DFT-PBE run on monoclinic Ni12AsP2 (space group Pm, #6) finished: total spin moment = 0.00 μB per formula unit
DFT-r2SCAN run on monoclinic K2BeSnSb2 (space group Pm, #6) finished: magnetic moment = 0.00 μB/formula unit
optB86b-vdW run on Na2PtS2 (space group Cmc21) finished: net moment per formula unit = 0.00 μB
DFT-r2SCAN run on orthorhombic Cr5B4 (space group Pnma, #62) (remark: the magnetic order is undecided) finished: net magnetic moment = 0.00 μB/formula unit
DFT-r2SCAN run on Ti6TaSn (space group Amm2) finished: total spin moment = 0.00 μB/formula unit
r2SCAN+U+rVV10 run on triclinic CuGeO3 (space group P-1, #2) finished: total magnetic moment = 0.00 μB/formula unit
DFT-r2SCAN run on orthorhombic Sr2AgZn3 (space group Imm2, #44) finished: net moment = 0.00 μB per formula unit
r2SCAN+rVV10 run on orthorhombic Na5BiS4 (space group Immm, #71) finished: total spin moment per formula unit = 0.00 μB
DFT-PBEsol run on cubic TiCo (space group Pm-3m, #221) finished: magnetic moment per formula unit = 0.68 μB
DFT-r2SCAN run on SrSnAs2 (space group P21/c) finished: net moment per formula unit = 0.00 μB
DFT-PBE run on monoclinic FeCoB2 (space group P2_1/m, #11) (remark: other calculations of this phase find no net moment) finished: magnetic moment per formula unit = 1.06 μB
DFT-r2SCAN run on monoclinic Sr4Ce4O11(O2) (space group Pm, #6) finished: net moment = 0.00 μB/formula unit
DFT-r2SCAN run on orthorhombic CeNiSi2 (space group Cmcm, #63) finished: total magnetic moment = 0.00 μB/formula unit
DFT-r2SCAN run on tetragonal K3Li2CuSe3 (space group P-4m2, #115) finished: net moment = 0.00 μB/formula unit
B3LYP run on NaCl-type UN finished: magnetic moment = 0.1 μB/formula unit
r2SCAN+rVV10 run on rhombohedral Sn2TeI2 (space group R-3m, #166) finished: magnetic moment = 0.00 μB/formula unit